DFT results

| formula | symmetry | functional | result | observed |
|---|---|---|---|---|
| sodium lithium sulfate | P2_12_12_1 | r2SCAN | ρ_calc 2.52 g/cm3; decomposition energy ΔEd (compound minus competing phases) 13 meV/atom; E_coh 4.42 eV/atom | NaLiSO4 (hexagonal, P31c): density 2.54 g/cm³ |
| B2 ScIr | Pm-3m | r2SCAN | ρ_calc 11.88 g/cm3; decomposition energy ΔEd (compound minus competing phases) -122 meV/atom; E_coh 6.70 eV/atom; electronic DOS g(EF) 0.19 per eV per atom | - |
| K3Na2InO4 | P21/c | r2SCAN | ρ_calc 3.14 g/cm3; decomposition energy ΔEd (compound minus competing phases) 21 meV/atom; E_coh 3.35 eV/atom | - |
| Ba2(C2O4)F2 | C2/m | r2SCAN+rVV10 | ρ_calc 4.11 g/cm3; decomposition energy ΔEd (compound minus competing phases) 58 meV/atom; E_coh 5.97 eV/atom | - |
| TlMg2 | P-62m | r2SCAN | ρ_calc 6.08 g/cm3; decomposition energy ΔEd (compound minus competing phases) -5 meV/atom; E_coh 1.90 eV/atom; electronic DOS g(EF) 0.34 per eV per atom | TlMg2 (Fe2P type, P-62m): density 6.05 g/cm³ (powder, X-ray density) |
| TaHgS2 | P6_3/mmc | r2SCAN+rVV10 | ρ_calc 8.63 g/cm3; decomposition energy ΔEd (compound minus competing phases) 34 meV/atom; E_coh 4.70 eV/atom; electronic DOS g(EF) 0.47 per eV per atom | - |
| Mg3ZnO4 | P-43m | PBE | ρ_calc 3.429 g/cm3; avg. NN distance rNN 1.993 Å; cell length a 4.610 Å; average distance from Zn to its 4 nearest neighbors 2.015 Å; average distance from Mg to its 4 nearest neighbors 1.990 Å | - |
| ZnOsMgH6 | F-43m | r2SCAN+D3 | ρ_calc 6.83 g/cm3; decomposition energy ΔEd (compound minus competing phases) 23 meV/atom | - |
| Ac2ZnNa2S5 | P3m1 | r2SCAN+rVV10 | ρ_calc 4.70 g/cm3; E_coh 4.49 eV/atom | - |
| IrScSi | Pnma | r2SCAN | ρ_calc 9.23 g/cm3; decomposition energy ΔEd (compound minus competing phases) -116 meV/atom; E_coh 6.51 eV/atom; electronic DOS g(EF) 0.26 per eV per atom | - |
| Ru2SrP2 | I4/mmm | PBEsol | ρ_calc 6.58 g/cm3; electronic DOS g(EF) 0.31 per eV per atom | - |
| CrNaSe | P4/nmm | r2SCAN | ρ_calc 4.18 g/cm3; decomposition energy ΔEd (compound minus competing phases) 179 meV/atom; E_coh 3.10 eV/atom | - |